r2SCAN gives CuInW2O8 [C2/c] (temp. 300 K) a median speed (heat carriers along the worst direction) of 1.8 km/s and a median lifetime (heat carriers along the worst direction) of 12 ps. r2SCAN gives Ti3V3Au2 [Pmm2] a volume of 15.5 Å³/atom. r²SCAN+rVV10 gives cubic indium oxide (100) with a cubic tin telluride (100) overlayer a shortest distance across of 2.00 Å. r2SCAN gives Sc2Pd9Te [P4/mmm] a mean Bader basin volume (Sc) of 9.9 Å³, a mean Bader basin volume (Pd) of 17.0 Å³ and a mean Bader basin volume (Te) of 19.0 Å³. r2SCAN gives Pt3Ag [P4/mmm] a states at Fermi level with spin-orbit coupling of 1.29 per eV per atom. r²SCAN+rVV10 predicts that the (0001) surface of PrInTe2 [R-3m] (remark: 4f levels left out) has a surface ionization energy of 4.03 eV. TM gives Be2Al2Si2P5N [P1] (-3.6% uniaxial strain along [100]) a theoretical smallest direct gap of 0.868 eV. r²SCAN + SOC predicts that electrons in Cu2HfTe3 [C2/m] (remark: The undoped crystal's own electrons and holes change the coefficient by 10 μV/K or more up to 10¹⁹ per cm³ at 300 K, up to 10²⁰ at 600 K and up to 10²⁰ at 900 K, and the second set's often at heavier doping and lower temperature too. Those values, of which some even have their sign reversed, hang on the gap, and on giving electrons and holes the same relaxation time. r2SCAN usually makes a gap too narrow. HSE06 gives these bands a gap of 0.41 eV) has a Seebeck coefficient at 900 K (doping 1e+18 per cm³) of -10 μV/K, a Seebeck coefficient at 900 K (doping 1e+19 per cm³) of -31 μV/K, a Seebeck coefficient at 900 K (doping 1e+20 per cm³) of -154 μV/K and a Seebeck coefficient at 900 K (doping 1e+21 per cm³) of -72 μV/K. r2SCAN gives Zr2AuAl3 [R-3m] a log moment slope with log volume of 1.81 and a hydrostatic bulk modulus of 134 GPa. r²SCAN+U gives cerium pentaphosphate [P1] a distance to the next valence band of its spin of 0.10 eV and a distance to the valence top of the other spin of 2.81 eV. r2SCAN gives Cr4Mn5Al [P4/mmm] a colour CIELAB (L*) of 71, a colour CIELAB (a*) of 1, a colour CIELAB (b*) of -2 and a colour CIELAB (C*) of 2. As measured, YVO4 (I41/amd) has a band gap of 3.8 eV. RS-DDH predicts that yttrium orthovanadate [Cmcm] has a theoretical band gap of 5.64 eV. r²SCAN shifted to the HSE06 gap predicts that calcium niobium oxynitride [P21/c] has a theoretical onset above band gap of 0.12 eV, an onset of direct absorption at 10 per μm of 2.47 eV, a direct absorption at 589 nm of 3.6 per μm and an efficiency of an ideal solar cell 0.5 μm thick by direct absorption of 23.2 %. r2SCAN gives largely disordered CdHf/hafnium oxide, with 2 interfacial O atoms per nm² (remark: a learned potential made the glass; this method failed its lab check) an effective work function of 3.541 eV. r2SCAN predicts that CaNb2O(P4O13)(P2O7) [C2/m] has a hole mass (along b) of 1.6 m_e and a hole mass (at 6° from the normal to the bc plane) of 29 m_e. r2SCAN predicts that BaRh5Si3 [Cmcm] has an electrons per atom (filled shells, Ba 5p) of 6.0, a band centre from the Fermi level (filled shells, Ba 5p) of -12.89 eV, an electrons per atom (filled shells, Rh 4d) of 8.4, a band centre from the Fermi level (filled shells, Rh 4d) of -2.66 eV, an electrons per atom (filled shells, Si 3p) of 2.7 and a band centre from the Fermi level (filled shells, Si 3p) of -3.68 eV.